optB88-vdW gives NiCoO2 (space group R-3m) a cell volume (hexagonal axes, Z = 3) of 116.0 Å³ and a volume per atom of 9.670 Å³.
DFT (r2SCAN) gives SnB4O7 (space group Cc) a volume of the conventional unit cell (48 atoms) of 608.2 Å³ and a volume per atom of 12.67 Å³.
LAK predicts that HfZr3O8 (space group I-42m) has a cell volume V (24 atoms) of 277.6 Å³ and a volume per atom of 11.57 Å³.
DFT (r2SCAN) gives Y2Pt3PdCd2 (space group Cm) a volume of the conventional unit cell of 320.5 Å³, a number of atoms in the cell of 16 and a volume per atom of 20.03 Å³.
DFT-PBEsol predicts that Cu2RhTi2Al (space group #139) has a unit cell volume (24 atoms) of 328.4 Å³.
MACE-MPA-0 (machine-learned potential) gives TlIn3Br4 (space group #65) a unit cell volume of 616.6 Å³, a number of atoms in the cell of 16 and a volume per atom of 38.54 Å³.
DFT (r2SCAN) predicts that Sr3Pt2Al2 (space group #57) has a conventional cell volume (28 atoms) of 725.5 Å³.
DFT (r2SCAN) gives ordered Ga0.75Al0.25P (space group #156) a cell volume V of 162.5 Å³, a number of atoms in the cell of 8 and a volume per atom of 20.31 Å³.
rVV10 gives Si6C5Ge (space group #156) a unit-cell volume (Z = 1) of 154.2 Å³.
DFT (r2SCAN) gives Ba2Sr6Ca (space group C2/m) a unit cell volume of 1026 Å³ and a number of formula units Z of 2.
DFT (r2SCAN) gives Ba2Ni3N2 (space group #64) a cell volume V of 539.0 Å³, a number of atoms in the cell of 28 and a volume per atom of 19.25 Å³.
DFT (LDA) predicts that neodymium zirconate (space group #227) has a unit cell volume (Z = 8) of 1177 Å³.